Calculated properties

formula, symmetry, case, theory, remark, result, measured
ScHfIr, "Pnma, orthorhombic", -, r2SCAN, "metallic, and in good metals electrons carry most of the heat", B/G ratio 3.35; longitudinal sound velocity v_L 3.95 km s⁻¹; transverse speed of sound 1.83 km s⁻¹; mean sound speed 2.06 km s⁻¹; θ_D 225 K; minimum lattice thermal conductivity 0.57 W m-1 K-1, -
Ba₄SeCl₆, "Imm2, orthorhombic", -, r2SCAN+rVV10, -, theoretical electronic band gap 2.96 eV, -
stannite Cu2CdGeSe4, I-42m, -, r2SCAN, -, one-dimensional rms displacement of Cu atoms at 298 K 0.137 angstrom; one-dimensional rms displacement of Cd atoms at 298 K 0.130 angstrom; one-dimensional rms displacement of Ge atoms at 298 K 0.095 angstrom; one-dimensional rms displacement of Se atoms at 298 K 0.104 angstrom, -
K₂TeCl₄I₂, "I4/m, tetragonal", -, PBEsol, -, θ_D^el 118.5 K, -
scandium monoselenide, "P-6m2, hexagonal", -, r2SCAN, -, "absorption cross section per particle volume (C_abs/V) for a small sphere immersed in water, 400 to 700 nm 14 μm²/μm³; absorption cross section per particle volume (C_abs/V) for a small sphere immersed in water, 700 to 1350 nm 4.8 μm²/μm³", -
Bi3InO7, C2221, -, r2SCAN with spin–orbit coupling, "The undoped crystal's own electrons and holes change the coefficient by 10 μV/K or more up to 10¹⁹ per cm³ at 300 K, up to 10²⁰ at 600 K and up to 10²¹ at 900 K, and the second set's often at heavier doping and lower temperature too. Those values, of which some even have their sign reversed, hang on the gap, and on giving electrons and holes the same relaxation time. r2SCAN usually makes a gap too narrow. HSE06 gives these bands a gap of 0.39 eV", "c-axis Seebeck coefficient α_c (undoped, T = 300 K) 66 uV/K; c-axis Seebeck coefficient α_c (undoped, T = 600 K) 113 uV/K; c-axis Seebeck coefficient α_c (undoped, T = 900 K) 120 uV/K", -
Nb₃PN, "Cmcm, orthorhombic", -, r2SCAN, -, unscreened Drude ħω_p 3.97 eV; minimum unscreened plasma energy over polarizations 2.59 eV; energy of the lowest-lying plasmon 21.31 eV; negative of the ratio of the real to the imaginary part of the permittivity at 633 nm 0.19; solar absorptivity of the opaque material 36 %; visible light transmission (VLT) through a 10 nm film 22 %, -
In₃Ga₂P₅, "I-4m2, tetragonal", -, r2SCAN, -, V/N 23.5 Å^3/atom, -
LaI₂Br, "Cmcm, orthorhombic", -, r2SCAN with spin–orbit coupling, -, SOC-induced valence-band spin splitting 0.00 meV; valence-band spin-splitting constant 0.00 eV Å; conduction band spin-splitting energy 0.00 meV; spin-splitting parameter α of the conduction band 0.00 eV Å, -
V3Co3Ga2, Pn-3m, -, r2SCAN, -, unscreened Drude ħω_p 2.87 eV; energy of the lowest-lying plasmon 17.02 eV; solar absorptivity of the opaque material 42 %; visible light transmission (VLT) through a 10 nm film 12 %; mean imaginary dielectric constant ε₂ due to interband transitions at wavelengths of 800 to 2500 nm 32, -
AlScPt₂Ga₂, "P-3m1, trigonal", -, PBEsol, -, density of states within about 0.2 eV of the Fermi energy 0.413 states/eV per atom, -
CaNiGe₂, "Cmcm, orthorhombic", (1 1 0) facet, RPBE, -, RPBE-calculated hydrogen adsorption energy ΔE_H* 0.06 eV; RPBE-calculated sulfur adsorption energy ΔE_S* -1.544 eV; hydrogen adsorption energy minus sulfur adsorption energy calculated with the RPBE functional 1.60 eV, -
C6Al2Cl10N2S4, P-1, +1% uniaxial strain along [001], DD-r2SCANH, -, theoretical electronic band gap 2.53 eV, -
Sr₆ScAl(BO₃)₆, "R-3, rhombohedral", evaluated at temperature T = 300 K, r2SCAN, -, lattice component of thermal conductivity (κ_l) 2.9 W m-1 K-1; k_L (no isotope scattering) 2.9 W m-1 K-1; phonon thermal conductivity κ_ph in grains of size 100 nm 2.2 W m-1 K-1; phonon thermal diffusivity 1.2 mm²/s; C_V per unit volume 2.35 MJ/(m³ K); heat-capacity-weighted anharmonic linewidth-to-frequency ratio in percent 2.0, -
Sc2InAlC, P4/mmm, -, PET-OMAD-S (machine-learned potential), -, elastic modulus C44 84.99 GPa; ν_VRH 0.209; longitudinal wave velocity of the polycrystalline aggregate 6.532 km s⁻¹; polycrystalline shear wave velocity 3.963 km s⁻¹; θ_D^el 510.3 K, -
AgHg₂AlTe₄, "I-42m, tetragonal", nickel dopant on an aluminum site (NiAl), r2SCAN+rVV10 with HSE06 band edges, -, "zero-phonon line for electron capture in charge state 0 0.53 eV; d_FC (electron capture, initial charge state 0) 0.17 eV; average phonon energy ⟨ħω⟩ for electron trapping at a defect of charge 0 13 meV; S (Huang–Rhys, lower bound) for e⁻ capture at q = 0 13.4; classical activation energy for non-radiative electron capture by a centre of charge 0 0.19 eV; emission peak energy for radiative electron capture in charge state 0 0.36 eV", -
YSc₂AgN, "P4/mmm, tetragonal", -, r2SCAN, -, average net Bader charge per Y atom 1.61 e; average net Bader charge per Sc atom 1.47 e; average net Bader charge per Ag atom -2.50 e; average net Bader charge per N atom -2.07 e, -
PbGaF5, I4/m, -, r2SCAN, -, energy separation between the two highest valence bands 0.00 eV, -
Li₂GaBS₄, "I-4, tetragonal", -, r2SCAN, -, magnitude of the B quadrupole coupling constant 0.065 MHz; highest NQR transition frequency for B 0.033 MHz; EFG tensor eigenvalue V_zz for S 11.9 ×10²¹ V/m²; EFG asymmetry parameter η at the S site 0.96; magnitude of the S quadrupole coupling constant 19.9 MHz; highest NQR transition frequency for S 11.4 MHz, -
Cs2LiNiBr6, P-3m1, -, r2SCAN, -, Curie temperature 121 K; molecular-field ordering temperature 250 K; paramagnetic Curie–Weiss temperature 250 K; spin-wave bandwidth 195 meV, -
Hf₂MnAl, "P4/mmm, tetragonal", -, r2SCAN, -, Hf–Mn nearest-neighbor distance 2.73 angstrom; Hf–Al nearest-neighbor distance 2.89 angstrom, -
CrWO₄, "Cmmm, orthorhombic", -, r2SCAN+U, -, mass density 7.77 g/cm³, -
NiCu4Au, C2/m, -, r2SCAN, -, "absorption cross section per particle volume (C_abs/V) for a small sphere immersed in water, 400 to 700 nm 20 μm²/μm³; absorption cross section per particle volume (C_abs/V) for a small sphere immersed in water, 700 to 1350 nm 4.1 μm²/μm³", -
Hf₃Co₂Rh, "P4/mmm, tetragonal", -, r2SCAN, -, net spin moment 0.42 μ_B/atom, -
P₂Se₂O₉, "Cc, monoclinic", -, r2SCAN, -, B/G ratio 1.44; longitudinal sound velocity v_L 5.54 km s⁻¹; transverse speed of sound 3.33 km s⁻¹; mean sound speed 3.68 km s⁻¹; θ_D 479 K; minimum lattice thermal conductivity 1.3 W m-1 K-1, -
SnTa₄Se₈, "P6₃/mmc, hexagonal", -, r2SCAN, -, tin 5s density of states at the Fermi energy per eV per tin atom 0.009; tin 5p density of states at the Fermi energy per eV per tin atom 0.11; tantalum 5d density of states at the Fermi energy per eV per tantalum atom 0.67; selenium 4p density of states at the Fermi energy per eV per selenium atom 0.090, -
Ba₂Y₂O₅, "C2/m, monoclinic", -, HSE06, -, theoretical electronic band gap 4.35 eV, -
MnSeO4, Cmcm, -, r2SCAN+U, -, modulus of rigidity 32.1 GPa; modulus of elasticity in tension 82.1 GPa; Poisson's ratio (μ) 0.28; mass density 4.14 g/cm³; incompressibility K 56.5 GPa; A_U 0.66, "density 4.311 g/cm³ (α, NiSO4 type, X-ray density)"
monoclinic ZrO2, P21/c, "F on O's site, site 4e at 0.43 0.17 0.66", r2SCAN with HSE06 band edges, further charges may be stable, N_unpaired (q = +1) 0.00; N_unpaired (q = 0) 1, -
Sr₆ScCr(BO₃)₆, "R-3, rhombohedral", evaluated at temperature T = 600 K, r2SCAN+U, -, lattice component of thermal conductivity (κ_l) 1.6 W m-1 K-1; k_L (no isotope scattering) 1.6 W m-1 K-1; phonon thermal conductivity κ_ph in grains of size 100 nm 1.4 W m-1 K-1; phonon thermal diffusivity 0.53 mm²/s; C_V per unit volume 3.00 MJ/(m³ K); heat-capacity-weighted anharmonic linewidth-to-frequency ratio in percent 4.3, -
cubic K₂Se(111)/β-TeO₃(01-12) interface, -, -, r2SCAN+rVV10, -, work of separation 0.966 J/m²; d_min (film–substrate) 2.60 angstrom; potential step due to the interface dipole -5.26 eV, -
Li2MoO3(TeO3), P21/c, at 300 K, r2SCAN, -, lattice thermal conductivity κ_L in the a direction 2.8 W m-1 K-1; b-direction phonon thermal conductivity k_ph 1.9 W m-1 K-1; lattice part of the thermal conductivity along c 2.2 W m-1 K-1, -